Computed values

Compound & Space group & Case & Method & Result \\
\hline
Sc2SbTe & R3m & - & rSCAN & density of states N(E) averaged over approximately E_F ± 0.2 eV 0.680 states/eV per atom; mean Fermi speed 2.910 10⁵ m/s; energy difference ΔE with respect to the R-3m phase 52.50 meV atom⁻¹ \\
AlInBaGe2 & P3m1 & - & r²SCAN+SOC & density of states N(E) averaged over approximately E_F ± 0.2 eV 0.075 states/eV per atom \\
WOBr3 & C2/m & - & HSE06 & density of states N(E) averaged over approximately E_F ± 0.2 eV 0.453 states/eV per atom \\
Ni2HfSi2 & I4/mmm & uniaxially strained by +1% along [110] & LDA & density of states N(E) averaged over approximately E_F ± 0.2 eV 0.499 states/eV per atom; elastic strain energy 0.730 meV atom⁻¹; uniaxial tensile stress (negative in compression) 1.990 GPa \\